DFT results

Q: What does DFT-r2SCAN give for a (001)-oriented tetragonal SrAu4Cd2 surface [I4/mmm]?
A: The work function Φ is 4.03 eV.

Task: estimate the DFT-r2SCAN result for a (111)-oriented L12 NiPt3 surface.
Answer: work function Φ 5.28 eV

Q: What does DFT-r2SCAN give for a (10-11)-oriented rhombohedral CaNd3Te4 surface [R-3m]?
A: The work function Φ is 2.71 eV.

Task: estimate the DFT-r2SCAN result for the (110) surface of MnCoNiGe [F-43m].
Answer: work function Φ 4.63 eV

Q: What does EV93 give for a (001)-cut slab of La2Ni3Si2 (film thickness ~12 Å, plane indexed on the ordered lattice, Pt replacing the outermost Ni atoms)?
A: The work function Φ is 3.63 eV.

Q: What does DFT-r2SCAN give for a (111)-oriented L21 Co2TiSn surface?
A: The work function Φ is 3.41 eV.

Q: What does DFT-r2SCAN give for a (111)-oriented orthorhombic NbNi2B2 surface [Pmmn]?
A: The work function Φ is 4.62 eV.

Q: What does DFT-r2SCAN give for the (013) surface of TiAl2 [Immm]?
A: The work function Φ is 4.20 eV.

Task: estimate the DFT-r2SCAN result for the (110) surface of CuInSn2 [P4/mmm] (11.3 Å film).
Answer: work function Φ 4.17 eV

Task: estimate the DFT-r2SCAN result for a (010)-oriented orthorhombic Ac2Te3S2 surface [Cmmm].
Answer: work function Φ 4.95 eV

Task: estimate the r2SCAN+rVV10 result for a (001)-oriented tetragonal Cs2PdTl2 surface [I4/mmm].
Answer: work function Φ 1.48 eV

Task: estimate the DFT-r2SCAN result for the (10-11) surface of Mn3Sn2Ge [P6/mmm] (ending in 2 Mn over Sn).
Answer: work function Φ 3.87 eV

Q: What does DFT-r2SCAN give for a (110)-oriented tetragonal HfV2Ga4 surface [I4/mmm] (Ga-terminated, with 2 V beneath)?
A: The work function Φ is 4.89 eV.

Task: estimate the DFT-PBEsol result for a (100)-oriented tetragonal CoPdSi surface [P4/nmm] (10.5 Å thick film).
Answer: work function Φ 4.81 eV

Q: What does DFT-r2SCAN give for a (100)-oriented orthorhombic BaAg3Al2 surface [Cmcm] (AgAl-terminated, with AgAl beneath)?
A: The work function Φ is 4.47 eV.

Q: What does DFT-r2SCAN give for a (001)-oriented orthorhombic YFe4Si surface [Cmmm] (Fe2Si-terminated, with YFe2 beneath)?
A: The work function Φ is 4.38 eV.

Task: estimate the DFT-r2SCAN result for a (103)-oriented orthorhombic YMnAl surface [Imma].
Answer: work function Φ 3.51 eV

Task: estimate the DFT-r2SCAN result for a (001)-oriented orthorhombic CeRu2B2 surface [Fddd] (Ru-terminated, with CeB2 beneath).
Answer: work function Φ 3.34 eV

Q: What does DFT-r2SCAN give for a (001)-oriented tetragonal Sc3Ag4 surface [I4/mmm] (Sc-terminated, with Ag, Ag, Sc and Ag beneath)?
A: The work function Φ is 3.17 eV.

Q: What does DFT-PBEsol give for a (110)-cut slab of ZrTaC (film thickness ~9 Å, plane indexed on the ordered lattice, Si replacing the outermost C atoms)?
A: The work function Φ is 3.87 eV.

Task: estimate the DFT-r2SCAN result for the (100) surface of Sc3RuGa2 [P4/mmm] (ending in 3 Sc over RuGa2).
Answer: work function Φ 3.44 eV

Task: estimate the rVV10 result for a nanosheet of monoclinic HfNbSn2S8 [Pm] (2-layer-thick film) (remark: doubtful).
Answer: work function Φ 5.89 eV

Task: estimate the DFT-HSE06 result for the (11-20) surface of TiVMo2N4 [P-6m2] (4.2 Å film).
Answer: work function Φ 3.83 eV

Task: estimate the r2SCAN+rVV10 result for a (131)-oriented CrB-type ZrPt surface.
Answer: work function Φ 3.86 eV